First-principles data

## ScInO₂ClBr in Pmm2, orthorhombic
SCAN+rVV10 results
remark: doubtful: it includes the strain energy of another functional's geometry
ΔE_mix vs. Pmm2 Sc₂O₂ClBr and Pmm2 In₂O₂ClBr: 35.46 meV per atom